Task: estimate the Boltzmann equation in PET-MAD, on a structure that the potential relaxed and DFT didn't result for magnesium hydride (MgH2) (P-31m) (temperature: 300).
Answer: orientationally averaged κ_ph at T = 300 K from the BTE with MLIP force constants 18.36 W m-1 K-1, largest principal value of the lattice thermal conductivity tensor at 300 K (machine learning interatomic potential, phonon BTE) 18.43 W m-1 K-1, MLIP-BTE phonon thermal conductivity at 300 K, minimised over all directions 18.21 W m-1 K-1, ratio of maximum to minimum directional lattice thermal conductivity at 300 K from the Boltzmann transport equation with a machine learning interatomic potential 1.01, κ_L,avg (300 K, isotopically pure, BTE, MLIP) 20.06 W m-1 K-1 and mean ratio of phonon linewidth to phonon frequency at 300 K from the Boltzmann equation with MLIP force constants 1.33 %